Simulation summary

| crystal | symmetry | method | formation energy [eV per atom] |
|---|---|---|---|
| Pt1 Rh1 Ta1 Zn1 | I-4m2, tetragonal | DFT (r2SCAN) | -0.67 |
| Cd3 Hg1 O4 | Pmn21, orthorhombic | DFT (r2SCAN) | -0.94 |
| Si2 Y3 Zn3 | Cmcm, orthorhombic | DFT (r2SCAN) | -0.62 |
| Cr3 Mn4 Mo4 Si4 W1 | P-43m, cubic | DFT-PBEsol | -0.17 |
| monoclinic Cs2CdI4 | P21/m, monoclinic | DFT-PBEsol | -1.33 |
| Al1 As7 Ga6 | R3m, rhombohedral | DFT-PBEsol | -0.33 |
| Hf3 N1 Zr1 | Pm-3m, cubic | DFT (r2SCAN) | -0.77 |
| Ga1 Ru2 V2 | Cmcm, orthorhombic | DFT (r2SCAN) | -0.41 |
| Ca2 O7 Sr1 Ti2 | I4/mmm, tetragonal | r²SCAN+D3(BJ) | -3.45 |
| Fe8 Mg1 Ta3 | P3m1, trigonal | DFT (r2SCAN) | -0.02 |
| Ba2 Cu1 P1 | P63/mmc, hexagonal | r²SCAN+rVV10 | -0.68 |
| Au2 In1 Sr3 | P4/mmm, tetragonal | DFT (r2SCAN) | -0.68 |